Computed values

compound, symmetry, method, result
chalcopyrite CdSiAs2, -, HSE, cell volume (Z = 4) 383.5 Å³
CuAu-I ordered GaInAs2, "P-4m2, tetragonal", r²SCAN+rVV10, unit-cell volume 100.9 Å³; number of formula units Z 1